Computed values

Compound, Space group, Case, Method, Remark, Result
Ba3In2O6, #139, -, GGA-PBEsol, -, lowest optical phonon at the zone centre (negative if imaginary) 55.81 cm⁻¹
ordered K2Te0.5Se0.5, #123, in the Rb4TeSe lattice, vdW-DF3-opt2, -, lowest optical phonon at the zone centre (negative if imaginary) 55.82 cm⁻¹
NaGeSb, P63mc, +1% biaxial strain in the (0001) plane, PET-OMat-S (machine-learned potential), -, lowest optical phonon at the zone centre (negative if imaginary) 29.52 cm⁻¹
AgSbS, #12, P = 3 GPa, PET-OMAD-S (machine-learned potential), doubtful: it relaxed to a cell whose proportions differ from the given one's by over 8%, lowest optical phonon at the zone centre (negative if imaginary) 48.08 cm⁻¹
TaVSi2P2, #99, -, GGA-PBEsol, -, lowest optical phonon at the zone centre (negative if imaginary) 122.6 cm⁻¹
Rb2TeO3 (rubidium tellurite), #150, (0001)-plane biaxial strain: -0.75%, HISS, -, lowest optical phonon at the zone centre (negative if imaginary) 58.14 cm⁻¹
Zr2Si2TeSe, P4mm, -, PET-OMAD-S (machine-learned potential), -, lowest optical phonon at the zone centre (negative if imaginary) 93.48 cm⁻¹
SnBiSe3, #148, -, PET-OMat-S+D3(BJ) (machine-learned potential), -, lowest optical phonon at the zone centre (negative if imaginary) 28.08 cm⁻¹
FeNbO4 (iron(III) niobate), #65, -, HSE, not the ground state, lowest optical phonon at the zone centre (negative if imaginary) -71.29 cm⁻¹
In3Al2PAs4, R3m, -, r²SCAN, -, lowest optical phonon at the zone centre (negative if imaginary) 36.07 cm⁻¹
Sb3Te2, R-3m, -, HSE, -, lowest optical phonon at the zone centre (negative if imaginary) 37.76 cm⁻¹
In5Ga3P4As4, R3m, -, PET-MAD-S 1.6 (machine-learned potential), -, lowest optical phonon at the zone centre (negative if imaginary) 26.85 cm⁻¹
Y5Te, #123, -, PET-OMat-S (machine-learned potential), -, lowest optical phonon at the zone centre (negative if imaginary) 46.13 cm⁻¹
HfGe2 (hafnium digermanide), #70, in the TiGe2 lattice, PET-OMat-S (machine-learned potential), -, lowest optical phonon at the zone centre (negative if imaginary) 113.1 cm⁻¹
V6N, #162, -, r²SCAN, -, lowest optical phonon at the zone centre (negative if imaginary) -100.9 cm⁻¹
M-type yttrium tantalate, -, -, GGA-PBEsol, -, lowest optical phonon at the zone centre (negative if imaginary) 115.5 cm⁻¹; mean electronic relative permittivity 4.700; long-wavelength refractive index (mean over directions) 2.168
α-vanadium pentoxide, #59, -, PET-MAD-S 1.6+D3(BJ) (machine-learned potential), -, lowest optical phonon at the zone centre (negative if imaginary) 63.75 cm⁻¹
2H-silicon carbide, #186, +2.4% [11-20]/[1-100] shear strain, PET-OMAD-S (machine-learned potential), -, lowest optical phonon at the zone centre (negative if imaginary) 256.6 cm⁻¹
TiHf3SSe7, #156, -, r2SCAN+D3(BJ), -, lowest optical phonon at the zone centre (negative if imaginary) 15.32 cm⁻¹
CuAgZnSiSe4, I-4, -, GGA-PBEsol, -, lowest optical phonon at the zone centre (negative if imaginary) 44.42 cm⁻¹
Lu5N4, #166, in the Sc5N4 lattice, rVV10, -, lowest optical phonon at the zone centre (negative if imaginary) 62.56 cm⁻¹
Sr2PtPd3, #166, (10-10)-plane biaxial strain: -0.8%, r²SCAN, -, lowest optical phonon at the zone centre (negative if imaginary) 77.43 cm⁻¹
Ga3Al3P2Sb4, P3m1, -, r²SCAN, -, lowest optical phonon at the zone centre (negative if imaginary) 33.03 cm⁻¹
Na2CsNbO4, #121, "(001) in-plane biaxial strain of -3%, no out-of-plane cell relaxation", vdW-DF3-opt2, -, lowest optical phonon at the zone centre (negative if imaginary) 90.33 cm⁻¹
FeAu2Sb, #139, -, GGA-PBEsol, not the ground state, lowest optical phonon at the zone centre (negative if imaginary) 33.51 cm⁻¹
ZnGeP2, P-4m2, -, GGA-PBEsol, -, lowest optical phonon at the zone centre (negative if imaginary) 90.81 cm⁻¹
Sc3AsS2Se4, #8, uniaxially strained by +0.75% along [010], MACE-MPA-0+D3(BJ) (machine-learned potential), -, lowest optical phonon at the zone centre (negative if imaginary) 67.95 cm⁻¹
NiCuP2, P-3m1, -, PET-OMat-S (machine-learned potential), -, lowest optical phonon at the zone centre (negative if imaginary) 85.14 cm⁻¹
V4MoPt5, #123, -, GGA-PBEsol, -, lowest optical phonon at the zone centre (negative if imaginary) 53.39 cm⁻¹
LaScNi2Sn2, #164, P = 2 GPa, PET-OMAD-S (machine-learned potential), -, lowest optical phonon at the zone centre (negative if imaginary) 79.30 cm⁻¹
TaRh2, Cmmm, -, HSE, -, lowest optical phonon at the zone centre (negative if imaginary) 83.05 cm⁻¹
AlB4N5, #119, P = 10 GPa, r²SCAN, -, lowest optical phonon at the zone centre (negative if imaginary) 256.1 cm⁻¹; mean lattice thermal conductivity at 300 K 284.1 W/(m K); lattice thermal conductivity across the c axis at 300 K 347.0 W/(m K); mean lattice thermal conductivity at 300 K with a single isotope of each element 333.9 W/(m K)